First-principles data

With DFT-r2SCAN, we obtain for UPtAs (space group #186) a net moment per formula unit of 2.98 μB.

With DFT-PBE, we obtain for Mn$_2$PCl (space group #8) a net moment per formula unit of 0.00 μB.

Calculations on TlNi$_3$ScHf$_3$Te$_8$ (space group #6) with DFT-r2SCAN yield a net moment per formula unit of 0.00 μB.

Calculations on CrFeB$_2$ (space group #38) with DFT-r2SCAN yield a net moment per formula unit of 2.81 μB.

With r2SCAN+U, we obtain for Fe$_2$O$_3$ (space group #12) a net moment per formula unit of 0.00 μB.

With DFT-HSE06, we obtain for NaLaTi2O6 (space group R32) a net moment per formula unit of 0.00 μB.

With DFT-r2SCAN, we obtain for L12 Fe3Pt (space group Pm-3m) a net moment per formula unit of 9.36 μB.

With r2SCAN+rVV10, we obtain for Ba$_4$Ni$_3$C$_{18}$ (space group #164) (remark: the magnetic order is undecided) a net moment per formula unit of 0.72 μB.

With DFT-HSE06, we obtain for RuNiPt$_4$ (space group #38) (remark: another spin order may be lower) a net moment per formula unit of 4.54 μB.

With DFT-r2SCAN, we obtain for YGaNpO$_6$ (space group #163) a net moment per formula unit of 1.00 μB.

Calculations on CsCl-type HfRu with revPBE+D3 yield a net moment per formula unit of 0.00 μB.

With r2SCAN+rVV10, we obtain for PbFCl-type DyOCl (remark: 4f moments left out) a net moment per formula unit of 0.00 μB.

Calculations on CuNi2O4 (space group Fd-3m) with DFT (LDA) yield a net moment per formula unit of 0.00 μB.

With DFT-HSE06, we obtain for SrVS3 (space group Cmc21) a net moment per formula unit of 1.01 μB.

Calculations on Ni3FeS4 (space group C2/m) with DFT-r2SCAN yield a net moment per formula unit of 2.0 μB.

With r2SCAN+rVV10, we obtain for GdSbSe (space group #129) a net moment per formula unit of 0.00 μB.